{"compound": "Pr5Ga3", "space_group": "I4/mcm", "method": "r2SCAN", "energy above hull (E_hull) [meV atom⁻¹]": 19, "Fermi-level density of states [per eV per atom]": 0.74, "γ_bare [mJ/(mol K²)]": 14.00, "mass density [g/cc]": 6.66, "net magnetisation without the 4f contribution [μB per formula unit]": 0.50}
{"compound": "quadruple perovskite Cu3CdFe4O12", "method": "r2SCAN+U", "energy above hull (E_hull) [meV atom⁻¹]": 66, "Fermi-level density of states [per eV per atom]": 0.20, "γ_bare [mJ/(mol K²)]": 9.2, "mass density [g/cc]": 6.03}
{"compound": "Zr4SiTe5", "space_group": "C2/m", "method": "r2SCAN+rVV10", "energy above hull (E_hull) [meV atom⁻¹]": 50, "crystal binding energy relative to isolated atoms [eV per atom]": 5.14, "Fermi-level density of states [per eV per atom]": 0.42, "γ_bare [mJ/(mol K²)]": 10.0, "mass density [g/cc]": 6.31, "SOC-corrected formation energy [eV per atom]": -1.007}
{"compound": "NiRh3Ga2", "space_group": "P4/mmm", "method": "r2SCAN", "energy above hull (E_hull) [meV atom⁻¹]": 52, "crystal binding energy relative to isolated atoms [eV per atom]": 4.93, "Fermi-level density of states [per eV per atom]": 0.43, "γ_bare [mJ/(mol K²)]": 6.00, "mass density [g/cc]": 10.65}
{"compound": "Ti4ON3", "space_group": "Pm-3m", "method": "r2SCAN", "energy above hull (E_hull) [meV atom⁻¹]": 59, "crystal binding energy relative to isolated atoms [eV per atom]": 6.59, "Fermi-level density of states [per eV per atom]": 0.47, "γ_bare [mJ/(mol K²)]": 8.88, "mass density [g/cc]": 5.44}
{"compound": "Ti4VIr3", "space_group": "I4/mmm", "method": "r2SCAN", "energy above hull (E_hull) [meV atom⁻¹]": 4, "crystal binding energy relative to isolated atoms [eV per atom]": 6.43, "Fermi-level density of states [per eV per atom]": 0.41, "γ_bare [mJ/(mol K²)]": 7.76, "mass density [g/cc]": 11.59, "SOC-corrected formation energy [eV per atom]": -0.833}
{"compound": "Pb2GeSbS5", "space_group": "Cmc21", "method": "r2SCAN+rVV10", "energy above hull (E_hull) [meV atom⁻¹]": 58, "crystal binding energy relative to isolated atoms [eV per atom]": 3.62, "Fermi-level density of states [per eV per atom]": 0.11, "γ_bare [mJ/(mol K²)]": 2.34, "mass density [g/cc]": 5.92, "SOC-corrected formation energy [eV per atom]": -0.403}
{"compound": "CrZr3S6", "space_group": "R-3", "method": "r2SCAN", "energy above hull (E_hull) [meV atom⁻¹]": 6, "crystal binding energy relative to isolated atoms [eV per atom]": 5.49, "Fermi-level density of states [per eV per atom]": 0.28, "γ_bare [mJ/(mol K²)]": 6.6, "mass density [g/cc]": 4.19}
{"compound": "Sc2AgAl3", "space_group": "Fmmm", "method": "r2SCAN", "energy above hull (E_hull) [meV atom⁻¹]": 28, "crystal binding energy relative to isolated atoms [eV per atom]": 4.06, "Fermi-level density of states [per eV per atom]": 0.60, "γ_bare [mJ/(mol K²)]": 8.46, "mass density [g/cc]": 4.16}
{"compound": "MgZrRh2", "space_group": "P4/mmm", "method": "r2SCAN", "energy above hull (E_hull) [meV atom⁻¹]": 29, "crystal binding energy relative to isolated atoms [eV per atom]": 5.39, "Fermi-level density of states [per eV per atom]": 0.30, "γ_bare [mJ/(mol K²)]": 2.80, "mass density [g/cc]": 8.17}
{"compound": "Ca2Mg5Ag4", "space_group": "Fmmm", "method": "r2SCAN", "energy above hull (E_hull) [meV atom⁻¹]": 97, "crystal binding energy relative to isolated atoms [eV per atom]": 2.33, "Fermi-level density of states [per eV per atom]": 0.47, "γ_bare [mJ/(mol K²)]": 12.2, "mass density [g/cc]": 4.07}
{"compound": "Sc5Ni4Si6", "space_group": "Immm", "method": "r2SCAN", "energy above hull (E_hull) [meV atom⁻¹]": 5, "crystal binding energy relative to isolated atoms [eV per atom]": 5.33, "Fermi-level density of states [per eV per atom]": 0.27, "γ_bare [mJ/(mol K²)]": 9.6, "mass density [g/cc]": 4.57}
{"compound": "Ba5Ga5Pb", "space_group": "P-6m2", "method": "r2SCAN", "energy above hull (E_hull) [meV atom⁻¹]": 9, "crystal binding energy relative to isolated atoms [eV per atom]": 3.07, "Fermi-level density of states [per eV per atom]": 0.35, "γ_bare [mJ/(mol K²)]": 9.0, "mass density [g/cc]": 5.98, "SOC-corrected formation energy [eV per atom]": -0.604}
{"compound": "Pd6InTe2", "space_group": "P-62m", "method": "r2SCAN", "energy above hull (E_hull) [meV atom⁻¹]": 94, "crystal binding energy relative to isolated atoms [eV per atom]": 3.85, "Fermi-level density of states [per eV per atom]": 0.38, "γ_bare [mJ/(mol K²)]": 7.92, "mass density [g/cc]": 10.35, "SOC-corrected formation energy [eV per atom]": -0.341}
{"compound": "Fe9Rh3B4", "space_group": "Pm", "method": "r2SCAN", "energy above hull (E_hull) [meV atom⁻¹]": 62, "crystal binding energy relative to isolated atoms [eV per atom]": 5.39, "Fermi-level density of states [per eV per atom]": 0.50, "γ_bare [mJ/(mol K²)]": 18.7, "mass density [g/cc]": 8.44}
{"compound": "Ba2In2Bi5", "space_group": "P4/mmm", "method": "r2SCAN+rVV10", "energy above hull (E_hull) [meV atom⁻¹]": 62, "crystal binding energy relative to isolated atoms [eV per atom]": 3.01, "Fermi-level density of states [per eV per atom]": 0.58, "γ_bare [mJ/(mol K²)]": 12.24, "mass density [g/cc]": 8.51, "SOC-corrected formation energy [eV per atom]": -0.523}